Calculated properties

## K3ScTe3 (C2/m)
r2SCAN+rVV10, harmonic results
r2SCAN ratio of the top to the bottom of the first phonon gap (1 if gapless): 1.15
zero-point energy (r2SCAN): 19.7 meV per atom
vibrational contribution to the entropy at 298 K using the r²SCAN functional: 331.1 J/(mol K)

## monoclinic Sc$_{6}$Se$_{2}$Te$_{3}$ (No. 12)
r2SCAN, harmonic results
r2SCAN ratio of the top to the bottom of the first phonon gap (1 if gapless): 1.06
zero-point energy (r2SCAN): 27.2 meV per atom
vibrational contribution to the entropy at 298 K using the r²SCAN functional: 410 J/(mol K)

## tetragonal Be$_{2}$Ni$_{3}$Zn (No. 123)
r2SCAN, harmonic results
r2SCAN ratio of the top to the bottom of the first phonon gap (1 if gapless): 1.77
zero-point energy (r2SCAN): 55.0 meV per atom
vibrational contribution to the entropy at 298 K using the r²SCAN functional: 130.2 J/(mol K)

## half-Heusler PdSnTi
r2SCAN, harmonic results
r2SCAN ratio of the top to the bottom of the first phonon gap (1 if gapless): 1.18
zero-point energy (r2SCAN): 31.6 meV per atom
vibrational contribution to the entropy at 298 K using the r²SCAN functional: 97.5 J/(mol K)

## cubic CaCu$_{2}$H$_{6}$Na (No. 225)
r2SCAN, harmonic results
r2SCAN ratio of the top to the bottom of the first phonon gap (1 if gapless): 2.17
zero-point energy (r2SCAN): 112.9 meV per atom
vibrational contribution to the entropy at 298 K using the r²SCAN functional: 144 J/(mol K)

## rhombohedral Ca$_{4}$N$_{5}$Sc$_{3}$ (No. 166)
r2SCAN+rVV10, harmonic results
r2SCAN ratio of the top to the bottom of the first phonon gap (1 if gapless): 1
zero-point energy (r2SCAN): 58.2 meV per atom
vibrational contribution to the entropy at 298 K using the r²SCAN functional: 239 J/(mol K)

## orthorhombic CuMn$_{2}$N$_{5}$P$_{2}$ (No. 36)
harmonic phonons (r2SCAN+rVV10, with PBEsol+U's Born charges) results
r2SCAN ratio of the top to the bottom of the first phonon gap (1 if gapless): 1.02
zero-point energy (r2SCAN): 87.3 meV per atom
vibrational contribution to the entropy at 298 K using the r²SCAN functional: 166 J/(mol K)
lattice specific heat at 298 K in the harmonic approximation (r2SCAN): 165 J/(mol K)

## BiZn8Sc15O32 (R-3m)
r2SCAN, harmonic results
r2SCAN ratio of the top to the bottom of the first phonon gap (1 if gapless): 1.05
zero-point energy (r2SCAN): 64.3 meV per atom
vibrational contribution to the entropy at 298 K using the r²SCAN functional: 1030 J/(mol K)

## monoclinic F$_{16}$Ge$_{2}$HfMoO$_{2}$Te$_{3}$ (No. 5)
r2SCAN+rVV10, harmonic results
r2SCAN ratio of the top to the bottom of the first phonon gap (1 if gapless): 1.03
zero-point energy (r2SCAN): 54.7 meV per atom
vibrational contribution to the entropy at 298 K using the r²SCAN functional: 675 J/(mol K)

## orthorhombic Ge$_{4}$Sc$_{5}$ (No. 64)
r2SCAN, harmonic results
r2SCAN ratio of the top to the bottom of the first phonon gap (1 if gapless): 1
zero-point energy (r2SCAN): 33.0 meV per atom
vibrational contribution to the entropy at 298 K using the r²SCAN functional: 279.0 J/(mol K)

## triclinic KNa$_{2}$P$_{9}$ (No. 1), element: P
r2SCAN, harmonic results
r2SCAN ratio of the top to the bottom of the first phonon gap (1 if gapless): 1.06
zero-point energy (r2SCAN): 43.8 meV per atom
vibrational contribution to the entropy at 298 K using the r²SCAN functional: 368 J/(mol K)
centroid of the P-projected phonon DOS calculated with r2SCAN: 277 cm-1
P-sublattice mean force constant at the r2SCAN level: 179 N/m

## tetragonal In$_{2}$S$_{4}$Te (No. 87)
r2SCAN, harmonic results
r2SCAN ratio of the top to the bottom of the first phonon gap (1 if gapless): 1.13
zero-point energy (r2SCAN): 33.4 meV per atom
vibrational contribution to the entropy at 298 K using the r²SCAN functional: 245.0 J/(mol K)

## Al2Cr3O12 (R-3)
r2SCAN, harmonic results
r2SCAN ratio of the top to the bottom of the first phonon gap (1 if gapless): 1.05
zero-point energy (r2SCAN): 84.8 meV per atom
vibrational contribution to the entropy at 298 K using the r²SCAN functional: 291 J/(mol K)

## cubic perovskite BaNbO$_{3}$
r2SCAN, harmonic results
r2SCAN ratio of the top to the bottom of the first phonon gap (1 if gapless): 1.03
zero-point energy (r2SCAN): 57.3 meV per atom
vibrational contribution to the entropy at 298 K using the r²SCAN functional: 109.0 J/(mol K)
octahedral rotation mode frequency (r2SCAN, negative means imaginary): 171 cm-1

## monoclinic zirconium(IV) nitride (Zr$_{3}$N$_{4}$) (No. 12)
r2SCAN, harmonic results
r2SCAN ratio of the top to the bottom of the first phonon gap (1 if gapless): 1
zero-point energy (r2SCAN): 68.9 meV per atom
vibrational contribution to the entropy at 298 K using the r²SCAN functional: 124.6 J/(mol K)

## monoclinic Ag$_{2}$InTe$_{3}$ (No. 9)
r2SCAN, harmonic results
r2SCAN ratio of the top to the bottom of the first phonon gap (1 if gapless): 1.06
zero-point energy (r2SCAN): 18.2 meV per atom
vibrational contribution to the entropy at 298 K using the r²SCAN functional: 289.8 J/(mol K)